r2SCAN run on A15 AuTa3 finished: cell volume = 141.4 Å³, number of atoms in the cell = 8, volume per atom = 17.67 Å³
PET-MAD-S 1.6 (machine-learned potential) run on AuPdSn2 [P-3m1] finished: cell volume = 85.57 Å³, number of formula units Z = 1
r2SCAN run on Be2SiCN4 [I-4] finished: cell volume (16 atoms) = 115.9 Å³
PBE run on Fe3Co2Pt [Cmmm] finished: cell volume = 149.3 Å³, number of atoms in the cell = 12
HSE06 run on rhombohedral H4MnBi3NS6 [No. 146] finished: cell volume (hexagonal axes) = 915.9 Å³, number of atoms in the cell = 45
PBEsol+D3(BJ) run on orthorhombic Ga4P2AsSb [No. 38] finished: cell volume = 359.0 Å³, number of formula units Z = 2
r2SCAN run on monoclinic CoSr4N3 [No. 12] finished: cell volume (16 atoms) = 347.0 Å³
PBEsol run on tetragonal Cu4Y4O4SeS3 [No. 107] finished: cell volume = 478.4 Å³, number of atoms in the cell = 32, volume per atom = 14.95 Å³
rVV10 run on monoclinic SeO2 [No. 15] finished: cell volume = 187.4 Å³, number of atoms in the cell = 12, volume per atom = 15.62 Å³
r2SCAN run on Ba2Ni3 [P-3m1] finished: cell volume = 139.1 Å³, number of atoms in the cell = 5
r2SCAN run on cubic Cr2U [No. 227] finished: cell volume (Z = 8) = 350.8 Å³
LDA run on Sn2Cd4Se3Te3 [P3m1] finished: cell volume (12 atoms) = 389.9 Å³, volume per atom = 32.49 Å³
WC run on orthorhombic CoPd5Ge3 [No. 38] finished: cell volume (18 atoms) = 260.4 Å³, volume per atom = 14.47 Å³
r2SCAN run on rhombohedral Pd6Gd2Si [No. 166] finished: cell volume (hexagonal axes, Z = 3) = 477.1 Å³
PET-MAD-S 1.6 (machine-learned potential) run on trigonal CdMgS2 [No. 156] finished: cell volume (4 atoms) = 96.03 Å³
MACE-MPA-0 (machine-learned potential) run on cubic Rb4SeS4 [No. 215] finished: cell volume (9 atoms) = 322.6 Å³